DFT results

AgZn2GaSe4 [Pm]; r²SCAN; isochoric heat capacity CV at T = 50 K: 76.0 J/(mol K); isochoric heat capacity CV at T = 100 K: 139.2 J/(mol K); isochoric heat capacity CV at T = 200 K: 180.0 J/(mol K); isochoric heat capacity CV at T = 298 K: 190.4 J/(mol K); isochoric heat capacity CV at T = 600 K: 196.8 J/(mol K); isochoric heat capacity CV at T = 1000 K: 198.4 J/(mol K)